Task: estimate the Boltzmann equation in r2SCAN+rVV10, with Au's mass set to 74 result for AuGeAs (No. 5) (temperature: 300, grain: 20, mass of: Au, mass: 74.0).
Answer: mean lattice thermal conductivity in grains of 20 nm at 300 K by the Boltzmann equation in r2SCAN, with one element's mass changed 5.20 W/(m K)

Task: estimate the Boltzmann equation in r2SCAN, with B's mass set to 27 result for AlBN2 (No. 115) (temperature: 300, grain: 20, mass of: B, mass: 27.0).
Answer: mean lattice thermal conductivity in grains of 20 nm at 300 K by the Boltzmann equation in r2SCAN, with one element's mass changed 18.54 W/(m K)